DFT (r2SCAN) gives tetragonal Pt4Sc4Y5 in I4/m an elastic constant C11 of 106 GPa, an elastic constant C12 of 65.2 GPa, an elastic constant C13 of 75.8 GPa, an elastic constant C33 of 115 GPa, an elastic constant C44 of 23.5 GPa and an elastic constant C66 of 23.7 GPa.

DFT (r2SCAN) predicts that monoclinic Pd5Te6 in C2/m has a ρλ along the worst axis of 16.9 ×10⁻¹⁶ Ω m².

hybrid DFT (HSE06) gives a (010) film of Fe5Ni (parent-cubic {110} orientation, with a thickness of about 15 Å) (remark: not the ground state; doubtful: the result may owe much to the strain of another method's geometry) a net magnetic moment μ of 2.52 μB/atom.

r2SCAN with HSE06 band edges predicts that a hydrogen interstitial (H_{i}) in monoclinic O5SiSrTi in C2/c (remark: further charges may be stable) has a photoluminescence linewidth at room temperature for recombination of a valence-band hole with the defect in charge state 0 of 0.73 eV.